Simulation summary

Task: estimate the r2SCAN result for Li₂AgInCl₆ (#146).
Answer: unit-cell volume (hexagonal axes, Z = 3) 653.4 Å³ and volume per atom 21.78 Å³

Q: What does r2SCAN give for Sr₂Ni₃Sn₅ (#72)?
A: The unit-cell volume (40 atoms) is 888.4 Å³.